DFT-r2SCAN run on La3Zn (space group P4/mmm, no. 123) finished: Im ε_inter at ħω = 3 eV = 8.7, Im ε_inter at ħω = 5 eV = 3.8
DFT-r2SCAN run on BaZnSi (space group P6_3/mmc, no. 194) finished: Im ε_inter at ħω = 3 eV = 13, Im ε_inter at ħω = 5 eV = 7.4
DFT-r2SCAN run on SrCa2Ag4 (space group Immm, no. 71) finished: Im ε_inter at ħω = 0.5 eV = 60, Im ε_inter at ħω = 0.75 eV = 30, Im ε_inter at ħω = 1 eV = 23, Im ε_inter at ħω = 1.25 eV = 27, Im ε_inter at ħω = 1.5 eV = 19, Im ε_inter at ħω = 2 eV = 9.5
DFT-r2SCAN run on Mg2PdSi2 (space group P4/mbm) finished: Im ε_inter at ħω = 3 eV = 18, Im ε_inter at ħω = 5 eV = 8.1
DFT-r2SCAN run on MgNiRuGe (space group F-43m, no. 216) finished: Im ε_inter at ħω = 3 eV = 12, Im ε_inter at ħω = 5 eV = 10
DFT-r2SCAN run on LaIr4Zn8 (space group I4/mmm, no. 139) finished: Im ε_inter at ħω = 3 eV = 13, Im ε_inter at ħω = 5 eV = 7.6
DFT-r2SCAN run on La5Ru2Ge (space group I4/mcm, no. 140) finished: Im ε_inter at ħω = 0.5 eV = 61, Im ε_inter at ħω = 0.75 eV = 36, Im ε_inter at ħω = 1 eV = 42, Im ε_inter at ħω = 1.25 eV = 36, Im ε_inter at ħω = 1.5 eV = 33, Im ε_inter at ħω = 2 eV = 27
DFT-r2SCAN run on Ta6RhIr (space group Pm-3) finished: Im ε_inter at ħω = 3 eV = 18, Im ε_inter at ħω = 5 eV = 9.1
DFT-r2SCAN run on CaAu2Ga5 (space group Immm, no. 71) finished: Im ε_inter at ħω = 3 eV = 15, Im ε_inter at ħω = 5 eV = 4.1
DFT-r2SCAN run on TiNbFe2 (space group P4/mmm, no. 123) finished: Im ε_inter at ħω = 3 eV = 22, Im ε_inter at ħω = 5 eV = 11
DFT-r2SCAN run on Cu2HfGa (space group Fm-3m, no. 225) finished: Im ε_inter at ħω = 3 eV = 14, Im ε_inter at ħω = 5 eV = 12
DFT-r2SCAN run on SrY3Al8 (space group P3m1, no. 156) finished: Im ε_inter at ħω = 3 eV = 19, Im ε_inter at ħω = 5 eV = 6.8
DFT-r2SCAN run on Sc2RhPdGa4 (space group Amm2, no. 38) finished: Im ε_inter at ħω = 3 eV = 13, Im ε_inter at ħω = 5 eV = 8.7
DFT-r2SCAN run on Zr2MoPd (space group P4/mmm, no. 123) finished: Im ε_inter at ħω = 3 eV = 17, Im ε_inter at ħω = 5 eV = 10
DFT-r2SCAN run on CaRh4As3 (space group P4/mmm, no. 123) finished: Im ε_inter at ħω = 0.5 eV = 25, Im ε_inter at ħω = 0.75 eV = 33, Im ε_inter at ħω = 1 eV = 35, Im ε_inter at ħω = 1.25 eV = 32, Im ε_inter at ħω = 1.5 eV = 26, Im ε_inter at ħω = 2 eV = 23
DFT-r2SCAN run on RhSnBi (space group F-43m) finished: Im ε_inter at ħω = 0.5 eV = 44, Im ε_inter at ħω = 0.75 eV = 23, Im ε_inter at ħω = 1 eV = 26, Im ε_inter at ħω = 1.25 eV = 25, Im ε_inter at ħω = 1.5 eV = 22, Im ε_inter at ħω = 2 eV = 22
DFT-r2SCAN run on HfZr2InC (space group P4/mmm) finished: Im ε_inter at ħω = 0.5 eV = 12, Im ε_inter at ħω = 0.75 eV = 20, Im ε_inter at ħω = 1 eV = 19, Im ε_inter at ħω = 1.25 eV = 16, Im ε_inter at ħω = 1.5 eV = 14, Im ε_inter at ħω = 2 eV = 15
DFT-r2SCAN run on Sr3LaAg4 (space group P4/mmm) finished: Im ε_inter at ħω = 0.5 eV = 39, Im ε_inter at ħω = 0.75 eV = 31, Im ε_inter at ħω = 1 eV = 16, Im ε_inter at ħω = 1.25 eV = 10, Im ε_inter at ħω = 1.5 eV = 7.2, Im ε_inter at ħω = 2 eV = 7.7
DFT-r2SCAN run on Au5In4Sn (space group I4/m, no. 87) finished: Im ε_inter at ħω = 3 eV = 4.5, Im ε_inter at ħω = 5 eV = 3.5
DFT-r2SCAN run on Fe2Al (space group I4/mmm) finished: Im ε_inter at ħω = 3 eV = 11, Im ε_inter at ħω = 5 eV = 6.0
DFT-r2SCAN run on BaCa2Al9 (space group R-3m, no. 166) finished: Im ε_inter at ħω = 3 eV = 14, Im ε_inter at ħω = 5 eV = 3.9
DFT-r2SCAN run on ScZnGe2 (space group I4/mmm, no. 139) finished: Im ε_inter at ħω = 3 eV = 20, Im ε_inter at ħω = 5 eV = 9.0
DFT-r2SCAN run on Y2Au6Ga (space group P-3m1, no. 164) finished: Im ε_inter at ħω = 3 eV = 5.0, Im ε_inter at ħω = 5 eV = 7.7
DFT-r2SCAN run on Hf5Ru4Al (space group P4/mmm, no. 123) finished: Im ε_inter at ħω = 0.5 eV = 67, Im ε_inter at ħω = 0.75 eV = 41, Im ε_inter at ħω = 1 eV = 31, Im ε_inter at ħω = 1.25 eV = 25, Im ε_inter at ħω = 1.5 eV = 23, Im ε_inter at ħω = 2 eV = 23